Simulation summary

We ran r²SCAN+rVV10 on tetragonal BaAgCuGeS4 in I-4, No. 82 and found that its volume of the conventional unit cell (16 atoms) is 353.3 Å³. We ran AM05 on monoclinic CdSbS2Br in C2/m, No. 12 and found that its unit-cell volume is 490.4 Å³ and its number of formula units Z is 4. We ran r²SCAN+U on orthorhombic NiVO4 in Cmcm, No. 63 and found that its unit cell volume (24 atoms) is 267.8 Å³. When monoclinic KSc(SO4)2 in C2/m, No. 12 is calculated with r2SCAN, the volume of the conventional unit cell (Z = 2) is 355.2 Å³ and the volume per atom is 14.80 Å³. When ZrTi2Si3O12 in P1 is calculated with PBEsol, the unit cell volume (18 atoms) is 294.7 Å³. We ran r2SCAN on AuO in P42/mmc and found that its unit cell volume (4 atoms) is 60.44 Å³. We ran PET-OMAD-S (machine-learned potential) on orthorhombic HfZr3Si4 in Pmmm, No. 47 and found that its unit cell volume is 139.0 Å³ and its number of atoms in the cell is 8. When orthorhombic MgSiN2 in Pna21, No. 33 is calculated with r2SCAN, the unit cell volume (Z = 4) is 169.6 Å³ and the volume per atom is 10.60 Å³. When cubic CdPtIn in F-43m, No. 216 is calculated with r2SCAN, the unit cell volume (12 atoms) is 261.1 Å³. We ran r2SCAN on tetragonal Y2MnPt3Al4 in P-4m2, No. 115 and found that its unit-cell volume (Z = 1) is 183.6 Å³ and its volume per atom is 18.36 Å³. We ran r²SCAN+D4 on β-InSe in P63/mmc and found that its unit cell volume (8 atoms) is 239.6 Å³. When rhombohedral Ba4Pd4Li3CdZn4 in R3m, No. 160 is calculated with PBEsol, the unit cell volume (hexagonal axes) is 1152 Å³ and the number of atoms in the cell is 48. When cubic PbHfO3 in Pm-3m, No. 221 is calculated with LDA, the unit cell volume is 67.82 Å³ and the number of atoms in the cell is 5. We ran r2SCAN on tetragonal Mg2AgPtSb2 in P-4m2, No. 115 and found that its unit-cell volume (Z = 1) is 130.7 Å³. When monoclinic Ru5B2 in C2/c, No. 15 is calculated with r2SCAN, the cell volume is 322.0 Å³ and the number of formula units Z is 4. When tetragonal Pd3Au in I4/mmm, No. 139 is calculated with PBEsol, the unit-cell volume (Z = 2) is 121.1 Å³ and the volume per atom is 15.14 Å³.